Crystal  Case  Method  OH adsorption energy (HSE06) [eV]
(311) cubic nickel(II) oxide surface  slab: large  the study of adsorption in HSE06 (starting from r²SCAN's structures)  -0.152